Calculated properties

## Cu₃MgV₄O₁₄ in P1, triclinic
r2SCAN results
shear modulus G: 31.1 GPa
Young's modulus of elasticity: 82.0 GPa
Poisson coefficient: 0.32
density: 3.64 g/cc
incompressibility K: 63.3 GPa
universal elastic anisotropy index: 2.2

## Cu₄AuZn₄ in I4/mmm, tetragonal
r2SCAN results
shear modulus G: 38.7 GPa
Young's modulus of elasticity: 106 GPa
Poisson coefficient: 0.37
density: 10 g/cc
incompressibility K: 136 GPa
universal elastic anisotropy index: 2.9

## nickel monoselenide (NiSe) in R3m, rhombohedral
r2SCAN+rVV10 results
shear modulus G: 55 GPa
Young's modulus of elasticity: 132 GPa

## alpha-dysprosium sesquisulfide
r2SCAN results
shear modulus G: 46.5 GPa
Young's modulus of elasticity: 118 GPa
Poisson coefficient: 0.27
density: 6.52 g/cc
incompressibility K: 85.5 GPa
universal elastic anisotropy index: 0.28
experimental value: density = 6.55 g/cm³ (orthorhombic)

## Sr₂CaO₃ in Fddd, orthorhombic
r2SCAN results
shear modulus G: 65 GPa
Young's modulus of elasticity: 159 GPa

## Sc2Mg3Au2Zn in P-4m2
r2SCAN results
shear modulus G: 38.4 GPa
Young's modulus of elasticity: 99.4 GPa
Poisson coefficient: 0.29
density: 6.95 g/cc
incompressibility K: 80.3 GPa
universal elastic anisotropy index: 2.3

## Na₂HfSi₂O₇ in P1̄, triclinic
r2SCAN results
shear modulus G: 39 GPa
Young's modulus of elasticity: 97 GPa

## Mg6Rh5Ga in Immm
r2SCAN results
shear modulus G: 53.9 GPa
Young's modulus of elasticity: 140 GPa
Poisson coefficient: 0.30
density: 6.71 g/cc
incompressibility K: 116 GPa
universal elastic anisotropy index: 1.4

## beta′-molybdic oxide in P2₁/c, monoclinic
r2SCAN results
shear modulus G: 42.2 GPa
Young's modulus of elasticity: 89.5 GPa
Poisson coefficient: 0.06
density: 4.46 g/cc
incompressibility K: 30.5 GPa
universal elastic anisotropy index: 0.91
experimental value: MoO3 (orthorhombic, Pnma): density = 4.69 g/cm³

## Ti₂Re₂Rh₂AlSi₂ in I4/mmm, tetragonal
r2SCAN results
shear modulus G: 119 GPa
Young's modulus of elasticity: 305 GPa

## YGaI in P3̄m1, trigonal
r2SCAN+rVV10 results
shear modulus G: 22.3 GPa
Young's modulus of elasticity: 55.0 GPa
Poisson coefficient: 0.23
density: 5.53 g/cc
incompressibility K: 30.3 GPa
universal elastic anisotropy index: 2.4

## KCu₂PSe₄ in P3₁21, trigonal
r2SCAN+rVV10 results
shear modulus G: 27 GPa
Young's modulus of elasticity: 67 GPa

## Ca₃AgHgN₃ in I4mm, tetragonal
r2SCAN+rVV10 results
shear modulus G: 48 GPa
Young's modulus of elasticity: 122 GPa

## Sm₃IrO₇ in P2₁2₁2₁, orthorhombic
r2SCAN results
shear modulus G: 67 GPa
Young's modulus of elasticity: 172 GPa

## GaAsTe2 in R-3m
r2SCAN+rVV10 results
shear modulus G: 36 GPa
Young's modulus of elasticity: 87 GPa

## ScAsO₃ in R3m, rhombohedral
r2SCAN results
shear modulus G: 32.6 GPa
Young's modulus of elasticity: 87.6 GPa
Poisson coefficient: 0.34
density: 3.84 g/cc
incompressibility K: 84.4 GPa
universal elastic anisotropy index: 0.79

## Ca₄GeSe₅ in I4, tetragonal
r2SCAN+rVV10 results
shear modulus G: 34.0 GPa
Young's modulus of elasticity: 83.5 GPa
Poisson coefficient: 0.23
density: 4.10 g/cc
incompressibility K: 51.5 GPa
universal elastic anisotropy index: 0.74

## barium pyroarsenate (Ba₂As₂O₇) in P1̄, triclinic
r2SCAN results
shear modulus G: 21.3 GPa
Young's modulus of elasticity: 55.1 GPa
Poisson coefficient: 0.30
density: 4.87 g/cc
incompressibility K: 41.2 GPa
universal elastic anisotropy index: 2.4

## dizirconium silicide (Zr₂Si) in I4/mcm, tetragonal
r2SCAN results
shear modulus G: 95.2 GPa
Young's modulus of elasticity: 230 GPa
Poisson coefficient: 0.21
density: 6.01 g/cc
incompressibility K: 132 GPa
universal elastic anisotropy index: 0.13
experimental value: density = 5.96 g/cm³ (C16 tetragonal)

## LaAs₅ in P2₁/m, monoclinic
r2SCAN results
shear modulus G: 28.2 GPa
Young's modulus of elasticity: 71.5 GPa
Poisson coefficient: 0.27
density: 5.83 g/cc
incompressibility K: 48.3 GPa
universal elastic anisotropy index: 1.0

## Ti₂Fe₃As₂ in R3m, rhombohedral
r2SCAN results
shear modulus G: 114 GPa
Young's modulus of elasticity: 289 GPa
Poisson coefficient: 0.27
density: 7.63 g/cc
incompressibility K: 206 GPa
universal elastic anisotropy index: 0.02

## Zr₃Au₄Al₂ in C2/m, monoclinic
r2SCAN results
shear modulus G: 58.4 GPa
Young's modulus of elasticity: 153 GPa
Poisson coefficient: 0.31
density: 11.3 g/cc
incompressibility K: 130 GPa
universal elastic anisotropy index: 0.52

## Hf₂NbGa in P4/mmm, tetragonal
r2SCAN results
shear modulus G: 43.3 GPa
Young's modulus of elasticity: 116 GPa
Poisson coefficient: 0.34
density: 11.3 g/cc
incompressibility K: 125 GPa
universal elastic anisotropy index: 2.4

## Sr2Pt2Zn15 in R-3m
r2SCAN results
shear modulus G: 38.4 GPa
Young's modulus of elasticity: 99.5 GPa
Poisson coefficient: 0.30
density: 8.20 g/cc
incompressibility K: 80.6 GPa
universal elastic anisotropy index: 0.40